DFT results

Q: What does r2SCAN+U give for Sr2MnMoO6 [P21/c]?
A: The thermal-conductivity-weighted median phonon mean free path Λ50 at room temperature (Boltzmann transport, r2SCAN with Hubbard U) is 20.8 nm and the r2SCAN+U BTE 4ph share of heat-carrying phonon scattering at room temperature is 11.9 %.